[r²SCAN+rVV10] I4/mmm NbPd3(112) on R-3m Sb2Te3(0001) (remark: this method failed a lab check: work of separation): work of interfacial separation = 1.43 J m-2
[r²SCAN+rVV10] P63/mmc C(0001) on P-31m PbSb2O6(11-20) (remark: this method failed a lab check: work of separation): work of interfacial separation = 0.28 J m-2
[r²SCAN+rVV10] cubic AuZn (110) deposited on tetragonal AlInP₂ (112) [zincblende (110)] (remark: this method failed a lab check: work of separation): work of interfacial separation = 1.52 J m-2
[r²SCAN+rVV10] hexagonal CrSb (101̄0) deposited on orthorhombic Ru₂Si (001): work of interfacial separation = 2.85 J m-2, shortest distance across the interface = 2.53 Å, ΔΦ (CrSb relative to Ru₂Si) = 0.428 eV
[r²SCAN+rVV10] α-Ti₃AlC₂ (0001) deposited on orthorhombic InGaN₂ (100) [wurtzite (11-20)] (remark: this method failed a lab check: work of separation): work of interfacial separation = 4.25 J m-2
[r²SCAN+rVV10] I4/mmm CaO2(001) on P4/nmm PbClF(001): work of interfacial separation = 0.29 J m-2, shortest distance across the interface = 2.84 Å, interfacial dipole shift = -0.17 eV
[r²SCAN+rVV10] orthorhombic Ge₂ON₂ (110) deposited on hexagonal MoS₂ (0001): work of interfacial separation = 0.333 J m-2, shortest distance across the interface = 2.70 Å, interfacial dipole shift = 0.666 eV
[r²SCAN+rVV10] trigonal CaCd₂As₂ (0001) deposited on hexagonal WSe₂ (0001): work of interfacial separation = 0.415 J m-2, shortest distance across the interface = 2.96 Å, interfacial dipole shift = 0.121 eV
[r²SCAN+rVV10] cubic GaP (110) deposited on orthorhombic CaBr₂ (110): work of interfacial separation = 0.29 J m-2, shortest distance across the interface = 2.52 Å, interfacial dipole shift = -0.16 eV
[r²SCAN+rVV10] two-layer KRe₂O₄F₇ slab: interlayer separation energy = 0.296 J m-2, interlayer shear force constant per unit area = 37.0 GPa/nm, spacing between the closest atomic planes of the two layers = 0.105 Å
[r²SCAN+rVV10] sillenite-type Bi₁₂SiO₂₀ (100) deposited on monoclinic TaON (100): work of interfacial separation = 1.04 J m-2, shortest distance across the interface = 1.91 Å, interfacial dipole shift = -2.41 eV
[r²SCAN+rVV10] Pnma CaTiO3(010) on P63mc GaN(11-20): work of interfacial separation = 2.42 J m-2, shortest distance across the interface = 1.93 Å, interfacial dipole shift = -0.18 eV
[r²SCAN+rVV10] tetragonal W₂B (101) deposited on thortveitite-type In₂Si₂O₇ (010) (remark: this method failed a lab check: work of separation): work of interfacial separation = 2.85 J m-2
[r²SCAN+rVV10] tetragonal TeO₂ (101) deposited on cubic ErAuSn (100): work of interfacial separation = 1.24 J m-2, shortest distance across the interface = 2.13 Å, interfacial dipole shift = -0.305 eV
[r²SCAN+rVV10] P-4m2 HgCdTe2(100) [zincblende (110)] on P63mc CuI(10-10): work of interfacial separation = 0.11 J m-2, shortest distance across the interface = 2.58 Å, interfacial dipole shift = -0.41 eV
[r²SCAN+rVV10] trigonal ZrSe₂ (0001) deposited on PuBr3-type DyCl₃ (021): work of interfacial separation = 0.14 J m-2, shortest distance across the interface = 3.56 Å, interfacial dipole shift = 0.03 eV